Simulation summary

| Crystal | Symmetry | Theory | Remark | Result |
|---|---|---|---|---|
| Ba-Mg-Ag compound BaMgAg2 | R3m | DFT-r2SCAN | - | volume of the conventional unit cell (hexagonal axes, 12 atoms) 349.3 Å³ |
| Y-Hf compound Y4Hf3 | I4/mmm | MS0 | - | volume of the unit cell (Z = 2) 384.3 Å³ |
| LiMg2Mn3O8 (lithium magnesium manganese oxide) | R3m | PET-OMat-S (machine-learned potential) | - | cell volume V (hexagonal axes, Z = 3) 443.4 Å³; volume per atom 10.56 Å³ |
| BaPtF6 (barium platinum fluoride) | R-3 | DFT-r2SCAN | - | cell volume (hexagonal axes, Z = 3) 341.3 Å³ |
| HfZr2SnO8 (hafnium zirconium tin oxide) | P-42m | MACE-MPA-0 (machine-learned potential) | - | cell volume 138.8 Å³; number of formula units Z 1 |
| K2NpSnBr8 (potassium neptunium tin bromide) | P2/m | r2SCAN+U | - | unit cell volume (12 atoms) 465.8 Å³ |
| K2CuNbS4 | Fddd | PBE0 | - | unit cell volume 1741 Å³; number of formula units Z 8; volume per atom 27.20 Å³ |
| dolerophanite (Cu2O5S) | - | DFT-PBE | - | cell volume (Z = 4) 404.2 Å³ |
| MoNbSSe3 | P3m1 | GFN1-xTB (tight binding) | doubtful: it relaxed to a cell whose proportions differ from the given one's by over 8% | cell volume V (Z = 1) 109.4 Å³ |
| BiSeCl | P21/m | r2SCAN+D3(BJ) | - | unit cell volume (Z = 2) 180.4 Å³; volume per atom 30.07 Å³ |
| CuThSbO | P4/nmm | DFT-PBEsol | - | unit-cell volume (8 atoms) 145.1 Å³ |
| calcite-type InBO3 | - | DFT-r2SCAN | - | unit cell volume (hexagonal axes) 314.7 Å³; number of atoms in the cell 30; volume per atom 10.49 Å³ |
| Ga2Al2P3As | Amm2 | DFT-PBEsol | - | cell volume V 334.2 Å³; number of formula units Z 2 |
| As2OSe2 | P4/nmm | MACE-MPA-0+D3(BJ) (machine-learned potential) | - | unit cell volume (Z = 2) 186.1 Å³; volume per atom 18.61 Å³ |
| CaIn2O4 (calcium indium oxide) | Cmcm | DFT-r2SCAN | - | unit cell volume 354.0 Å³; number of atoms in the cell 28; volume per atom 12.64 Å³ |
| 6H-CdI2 | P3m1 | r2SCAN+D3(BJ)-ATM | - | unit-cell volume (Z = 3) 328.6 Å³ |
| BaCaY4O8 (barium calcium yttrium oxide) | F-43m | r2SCAN+D3(BJ) | - | unit cell volume 929.3 Å³; number of formula units Z 4 |
| C8H8OSe2 | P-1 | rVV10 | - | volume of the unit cell 410.9 Å³; number of atoms in the cell 38 |
| NbTlOBr4 | C2 | rVV10 | - | unit cell volume 384.9 Å³; number of atoms in the cell 14 |
| LaSmAl | Pnma | DFT-r2SCAN | - | unit-cell volume (Z = 4) 355.1 Å³; volume per atom 29.59 Å³ |
| CuAuBi2Te6 (copper gold bismuth telluride) | Cm | DFT-PBEsol | - | unit-cell volume 648.8 Å³; number of atoms in the cell 20 |
| PbSiAs2 | R3m | SevenNet-0+D3(BJ) (machine-learned potential) | - | cell volume (hexagonal axes, Z = 3) 321.5 Å³ |
| SmFe2Al | Pmma | DFT-r2SCAN | - | cell volume (Z = 2) 143.0 Å³; volume per atom 17.88 Å³ |
| VMo2PtSe8 (vanadium molybdenum platinum selenide) | P2/m | rev-vdW-DF2 | - | unit cell volume 248.7 Å³; number of formula units Z 1 |
| Ni6SnSb (nickel tin antimonide) | P-6m2 | HSE12 | - | cell volume 98.79 Å³; number of atoms in the cell 8 |
| MnNa2GeS4 | I-4 | DFT-r2SCAN | - | conventional cell volume (16 atoms) 376.9 Å³ |
| FeAgSeO4 | Imma | r2SCAN+U+rVV10 | - | unit-cell volume (28 atoms) 352.2 Å³ |
| BaMn2Ge2 (barium manganese germanide) | I4/mmm | DFT-r2SCAN | - | conventional cell volume (10 atoms) 219.4 Å³ |
| B20 CoSi | P213 | PET-OMat-S (machine-learned potential) | - | volume of the conventional unit cell 86.87 Å³; number of formula units Z 4 |
| SiGe3N4O2 | P1 | DFT-PBEsol | - | volume of the unit cell (10 atoms) 133.5 Å³ |
| HgUO4 | R-3m | r2SCAN+D4 | - | unit cell volume (hexagonal axes, Z = 3) 233.5 Å³ |
| Au2In2BiSb (gold indium bismuth antimonide) | P-4m2 | DFT (LDA) | - | unit-cell volume (Z = 1) 147.7 Å³ |